[r2SCAN+rVV10] amorphous Ti91Ta9 oxide (remark: a learned potential made the glass): vibrational entropy at 300 K = 2.08 k_B per atom, zero-point vibrational energy = 74.4 meV/atom
[r2SCAN+rVV10] melt-quenched amorphous Si0.71Al0.29Ox (remark: a learned potential made the glass): vibrational entropy at 300 K = 1.71 k_B per atom, zero-point vibrational energy = 101 meV/atom
[r2SCAN+rVV10] melt-quenched amorphous Ge–Se (43 at.% Ge and 57 at.% Se) (remark: a learned potential made the glass): vibrational entropy at 300 K = 4.83 k_B per atom, zero-point vibrational energy = 26.7 meV/atom
[r2SCAN+rVV10] melt-quenched amorphous La-Y-Al-O-N (cation ratio La:Y:Al = 54:24:22, N/(N+O) = 0.39) (remark: a learned potential made the glass): vibrational entropy at 300 K = 2.81 k_B per atom, zero-point vibrational energy = 58.8 meV/atom
[r2SCAN+rVV10] melt-quenched amorphous Hf0.62Sc0.38Ox (remark: a learned potential made the glass): vibrational entropy at 300 K = 2.33 k_B per atom, zero-point vibrational energy = 67.9 meV/atom
[r2SCAN+rVV10] amorphous Si29B27Al25Ge19 oxide (remark: a learned potential made the glass): vibrational entropy at 300 K = 1.82 k_B per atom, zero-point vibrational energy = 102 meV/atom
[r²SCAN] melt-quenched amorphous Ta–Cu–N (51 at.% Ta, 27 at.% Cu and 22 at.% N) (remark: a learned potential made the glass): vibrational entropy at 300 K = 3.76 k_B per atom, zero-point vibrational energy = 42.1 meV/atom
[r²SCAN] melt-quenched amorphous Ni–Ti–Ta–N (68 at.% Ni, 12 at.% Ti, 11 at.% Ta and 9 at.% N) (remark: a learned potential made the glass): vibrational entropy at 300 K = 3.52 k_B per atom, zero-point vibrational energy = 40.3 meV/atom